Calculated properties

1. CrSb2S4Br (#12): r²SCAN+rVV10 m*_DOS,h 0.91 m_0, 300 K effective density of valence-band states N_V 2.2e+19 per cm³, energy offset ΔE to the next same-spin valence band 0.20 eV
2. AgInCl5 (#15): r²SCAN+rVV10 m*_DOS,h 10 m_0, 300 K effective density of valence-band states N_V 8.1e+20 per cm³, energy offset ΔE to the next same-spin valence band 0.47 eV
3. stibioclaudetite (SbAsO3): r²SCAN+rVV10 m*_DOS,h 6.1 m_0, 300 K effective density of valence-band states N_V 3.7e+20 per cm³, energy spacing of the two uppermost valence bands 0.00 eV